DFT results

InAl2AsSb2 [P3m1], on the lattice of InGa2AsSb2
functional: PBEsol
frequency of the lowest Γ-point optical mode (negative values denote imaginary frequencies): 35.16 cm-1